First-principles data

amorphous TeO2, S on O's site, mean over sites, Fermi level at the valence band's top, against orthorhombic S8 and O2 molecules / DFT-r2SCAN (remark: the same calculation in HSE06 failed its lab check; a learned potential made the glass) / E_form for charge state +2: 0.30 eV / E_form for charge state +1: 1.69 eV / E_form for charge state 0: 2.16 eV / E_form for charge state -1: 4.78 eV
amorphous YO (atomic ratio Y:O = 40:60), N_O defect, mean over sites, Fermi level at the valence band's top, against N2 molecules and O2 molecules / DFT-HSE06 (remark: this method failed its lab check; a learned potential made the glass) / E_form for charge state +1: 3.23 eV / E_form for charge state 0: 5.59 eV / E_form for charge state -1: 7.72 eV
amorphous SrTiO (atomic ratio Sr:Ti:O = 20:20:60), H_i defect, mean over sites, Fermi level at the valence band's top, against H2 molecules / DFT-HSE06 (remark: this method failed its lab check; a learned potential made the glass; the carrier often lies away from the defect) / E_form for charge state 0: 0.41 eV
amorphous ScO (atomic ratio Sc:O = 40:60), V_O defect, mean over sites, Fermi level at the valence band's top, against O2 molecules / DFT-HSE06 (remark: this method failed its lab check; a learned potential made the glass) / E_form for charge state +2: -2.42 eV / E_form for charge state +1: 1.82 eV / E_form for charge state 0: 6.16 eV / E_form for charge state -1: 11.19 eV / E_form for charge state -2: 16.46 eV
amorphous HfO (atomic ratio Hf:O = 33.3:66.7), W_Hf defect, mean over sites, Fermi level at the valence band's top, against bcc W and hcp Hf / DFT-r2SCAN (remark: the same calculation in HSE06 failed its lab check; a learned potential made the glass) / E_form for charge state +2: 1.13 eV / E_form for charge state +1: 3.45 eV / E_form for charge state 0: 6.37 eV / E_form for charge state -1: 10.03 eV
amorphous LaO (atomic ratio La:O = 40:60), K_i defect, mean over sites, Fermi level at the valence band's top, against bcc K / DFT-r2SCAN (remark: the same calculation in HSE06 failed its lab check; a learned potential made the glass) / E_form for charge state +1: -1.58 eV / E_form for charge state 0: 1.70 eV
amorphous SiNO (atomic ratio Si:N:O = 40:40:20), F_O defect, mean over sites, Fermi level at the valence band's top, against F2 molecules and O2 molecules / DFT-HSE06 (remark: this method failed its lab check in oxides; a learned potential made the glass; the carrier often lies away from the defect) / E_form for charge state -1: 4.82 eV
CaS, Schottky pair, rock-salt / RPA+ on r²SCAN's orbitals (remark: not checked against measurements) / E_form for widely separated, fully ionized defects: 5.83 eV
amorphous InGaZnO4, Al on Ga's site, mean over sites, Fermi level at the valence band's top, against fcc Al and α-Ga / DFT-r2SCAN (remark: the same calculation in HSE06 failed its lab check; a learned potential made the glass) / E_form for charge state +1: -2.80 eV / E_form for charge state 0: -2.87 eV
amorphous AlHfO (atomic ratio Al:Hf:O = 25:12.5:62.5), N_O defect, mean over sites, Fermi level at the valence band's top, against N2 molecules and O2 molecules / DFT-HSE06 (remark: this method failed its lab check; a learned potential made the glass) / E_form for charge state +1: 3.80 eV / E_form for charge state 0: 5.47 eV / E_form for charge state -1: 7.60 eV